Calculated properties

Task: estimate the DFT-HSE06 result for tetragonal Tl2ZnNiF6 [P4/mmm, tetragonal].
Answer: maximum magnitude of the atomic-sphere moment μ(Ni) 1.77 Bohr magnetons

Task: estimate the DFT-HSE06 result for MnTa2O6 [Pbcn].
Answer: maximum magnitude of the atomic-sphere moment μ(Mn) 4.14 Bohr magnetons

Q: What does DFT-HSE06 give for rhombohedral ScTiV2O6 [R3, rhombohedral]?
A: The maximum magnitude of the atomic-sphere moment μ(V) is 2.03 Bohr magnetons.

Q: What does DFT-HSE06 give for RbMgCrCl6 [P312]?
A: The maximum magnitude of the atomic-sphere moment μ(Cr) is 2.77 Bohr magnetons.

Task: estimate the DFT-HSE06 result for Na2Co5Mo4O16Cl4 [P-1].
Answer: maximum magnitude of the atomic-sphere moment μ(Co) 2.60 Bohr magnetons

Q: What does DFT-HSE06 give for AgNb14O36 [Immm]?
A: The maximum magnitude of the atomic-sphere moment μ(Ag) is 0.38 Bohr magnetons and the maximum magnitude of the atomic-sphere moment μ(O) is 0.30 Bohr magnetons.

Task: estimate the DFT-HSE06 result for Ba4Ru3TaO12 [R-3m].
Answer: maximum magnitude of the atomic-sphere moment μ(Ru) 0.95 Bohr magnetons and maximum magnitude of the atomic-sphere moment μ(O) 0.11 Bohr magnetons

Task: estimate the DFT-HSE06 result for orthorhombic Ag2MnBr6 [Pnnm, orthorhombic].
Answer: maximum magnitude of the atomic-sphere moment μ(Mn) 4.43 Bohr magnetons, maximum magnitude of the atomic-sphere moment μ(Ag) 0.25 Bohr magnetons and maximum magnitude of the atomic-sphere moment μ(Br) 0.18 Bohr magnetons